DFT results

r²SCAN+rVV10 predicts that chalcopyrite CuAlS2 has a r2SCAN phonon thermal conductivity in the a direction at room temperature from Boltzmann transport theory of 7.72 W/mK, a b-axis κl at room temperature obtained by solving the BTE with the r²SCAN functional of 7.72 W/mK, a c-axis lattice thermal conductivity at room temperature from the Boltzmann transport equation with r2SCAN of 7.25 W/mK, a phonon mean free path at which the normalized cumulative κL reaches 0.5 (BTE with r2SCAN, T = 300 K) of 309.6 nm, an isotopically pure average lattice thermal conductivity at room temperature (r2SCAN, BTE) of 7.59 W/mK and a Γ_4ph/Γ_total of heat-carrying phonons at room temperature (r2SCAN, BTE) of 14.5 %.
r²SCAN+rVV10 gives chalcopyrite BeSnP2 a r2SCAN phonon thermal conductivity in the a direction at room temperature from Boltzmann transport theory of 36.43 W/mK, a b-axis κl at room temperature obtained by solving the BTE with the r²SCAN functional of 36.43 W/mK, a c-axis lattice thermal conductivity at room temperature from the Boltzmann transport equation with r2SCAN of 32.57 W/mK, a phonon mean free path at which the normalized cumulative κL reaches 0.5 (BTE with r2SCAN, T = 300 K) of 414.6 nm, an isotopically pure average lattice thermal conductivity at room temperature (r2SCAN, BTE) of 41.46 W/mK and a Γ_4ph/Γ_total of heat-carrying phonons at room temperature (r2SCAN, BTE) of 7.0 %.
Experimentally, Ga2O3 (C2/m) has a thermal conductivity of 21 W/(m K) (β) and a thermal conductivity of 0.2 W/(cm K) (β). DFT (r2SCAN) gives beta-Ga2O3 a r2SCAN phonon thermal conductivity in the a direction at room temperature from Boltzmann transport theory of 13.51 W/mK, a b-axis κl at room temperature obtained by solving the BTE with the r²SCAN functional of 22.23 W/mK, a c-axis lattice thermal conductivity at room temperature from the Boltzmann transport equation with r2SCAN of 16.52 W/mK, a phonon mean free path at which the normalized cumulative κL reaches 0.5 (BTE with r2SCAN, T = 300 K) of 72.7 nm, an isotopically pure average lattice thermal conductivity at room temperature (r2SCAN, BTE) of 17.69 W/mK and a Γ_4ph/Γ_total of heat-carrying phonons at room temperature (r2SCAN, BTE) of 4.8 %.
DFT (r2SCAN) gives LiLa2NbO6 (space group P21/c) a r2SCAN phonon thermal conductivity in the a direction at room temperature from Boltzmann transport theory of 2.17 W/mK, a b-axis κl at room temperature obtained by solving the BTE with the r²SCAN functional of 1.63 W/mK, a c-axis lattice thermal conductivity at room temperature from the Boltzmann transport equation with r2SCAN of 2.18 W/mK, a phonon mean free path at which the normalized cumulative κL reaches 0.5 (BTE with r2SCAN, T = 300 K) of 19.5 nm, an isotopically pure average lattice thermal conductivity at room temperature (r2SCAN, BTE) of 2.02 W/mK and a Γ_4ph/Γ_total of heat-carrying phonons at room temperature (r2SCAN, BTE) of 8.0 %.
DFT (r2SCAN) predicts that ZnBe3Se4 (space group P-43m, No. 215) has a r2SCAN phonon thermal conductivity in the a direction at room temperature from Boltzmann transport theory of 28.71 W/mK, a b-axis κl at room temperature obtained by solving the BTE with the r²SCAN functional of 28.71 W/mK, a c-axis lattice thermal conductivity at room temperature from the Boltzmann transport equation with r2SCAN of 28.71 W/mK, a phonon mean free path at which the normalized cumulative κL reaches 0.5 (BTE with r2SCAN, T = 300 K) of 166.1 nm, an isotopically pure average lattice thermal conductivity at room temperature (r2SCAN, BTE) of 32.96 W/mK and a Γ_4ph/Γ_total of heat-carrying phonons at room temperature (r2SCAN, BTE) of 6.4 %.
DFT (r2SCAN) gives IrTaO4 (space group I41md, No. 109) a r2SCAN phonon thermal conductivity in the a direction at room temperature from Boltzmann transport theory of 14.52 W/mK, a b-axis κl at room temperature obtained by solving the BTE with the r²SCAN functional of 14.52 W/mK, a c-axis lattice thermal conductivity at room temperature from the Boltzmann transport equation with r2SCAN of 12.76 W/mK, a phonon mean free path at which the normalized cumulative κL reaches 0.5 (BTE with r2SCAN, T = 300 K) of 86.9 nm, an isotopically pure average lattice thermal conductivity at room temperature (r2SCAN, BTE) of 13.96 W/mK and a Γ_4ph/Γ_total of heat-carrying phonons at room temperature (r2SCAN, BTE) of 4.0 %.
DFT (r2SCAN) predicts that SrGeTeO6 (space group P312, No. 149) has a r2SCAN phonon thermal conductivity in the a direction at room temperature from Boltzmann transport theory of 12.34 W/mK, a b-axis κl at room temperature obtained by solving the BTE with the r²SCAN functional of 12.34 W/mK, a c-axis lattice thermal conductivity at room temperature from the Boltzmann transport equation with r2SCAN of 5.72 W/mK, a phonon mean free path at which the normalized cumulative κL reaches 0.5 (BTE with r2SCAN, T = 300 K) of 35.4 nm, an isotopically pure average lattice thermal conductivity at room temperature (r2SCAN, BTE) of 10.31 W/mK and a Γ_4ph/Γ_total of heat-carrying phonons at room temperature (r2SCAN, BTE) of 4.8 %.
r²SCAN+rVV10 predicts that patronite VS4 (space group C2/c, No. 15) (remark: without scattering by spins) has a r2SCAN phonon thermal conductivity in the a direction at room temperature from Boltzmann transport theory of 13.41 W/mK, a b-axis κl at room temperature obtained by solving the BTE with the r²SCAN functional of 1.04 W/mK, a c-axis lattice thermal conductivity at room temperature from the Boltzmann transport equation with r2SCAN of 1.73 W/mK, an isotopically pure average lattice thermal conductivity at room temperature (r2SCAN, BTE) of 6.79 W/mK and a maximum directional lattice thermal conductivity at room temperature from the Boltzmann transport equation with r2SCAN of 18.07 W/mK.
DFT (r2SCAN) gives YBiO3 (space group R3c, No. 161) a r2SCAN phonon thermal conductivity in the a direction at room temperature from Boltzmann transport theory of 3.30 W/mK, a b-axis κl at room temperature obtained by solving the BTE with the r²SCAN functional of 3.30 W/mK, a c-axis lattice thermal conductivity at room temperature from the Boltzmann transport equation with r2SCAN of 3.42 W/mK, a phonon mean free path at which the normalized cumulative κL reaches 0.5 (BTE with r2SCAN, T = 300 K) of 33.8 nm, an isotopically pure average lattice thermal conductivity at room temperature (r2SCAN, BTE) of 3.34 W/mK and a Γ_4ph/Γ_total of heat-carrying phonons at room temperature (r2SCAN, BTE) of 13.9 %.